Simulation summary

compound, space group, system, method, result
K2CdBiH, "P21/m, No. 11", -, r²SCAN+rVV10, energy above hull 7 meV/atom; cohesive energy 1.99 eV/atom; density 4.54 g/cm³; formation energy with spin-orbit coupling -0.364 eV/atom
Cr2Pd3Pt3, "Pmmm, No. 47", -, r2SCAN meta-GGA, shear modulus 73.2 GPa; Young's modulus 196 GPa; Poisson ratio 0.34; density 14.1 g/cm³; hydrostatic bulk modulus 198 GPa; universal anisotropy index 0.55
PdAu5, "Cmmm, No. 65", -, HSE06 hybrid DFT, volume 17 Å³/atom
Tl2MnNp2S6, "C2/m, No. 12", -, HSE06 hybrid DFT, computed least direct gap 2.03 eV
ErMoO4Cl, "C2/m, No. 12", "Tm atom occupying an Er lattice site (TmEr), at the defect's most favorable μ limit", r²SCAN with HSE06 band edges, formation energy with Fermi level in mid gap 0.00 eV
L21 Fe2VGe, -, -, r2SCAN meta-GGA, states at the Fermi level per eV per atom of its element (Fe 3d) 0.40; states at the Fermi level per eV per atom of its element (V 3d) 0.35; states at the Fermi level per eV per atom of its element (Ge 4s) 0.008; states at the Fermi level per eV per atom of its element (Ge 4p) 0.10
(10-1)-oriented AgAuTeS3 surface, "P21/m, No. 11", -, r2SCAN meta-GGA, surface energy 0.2 J/m2
Mo3N2, R-3m, -, HSE06 hybrid DFT, lowest optical phonon at the zone centre (negative if imaginary) 115.3 cm⁻¹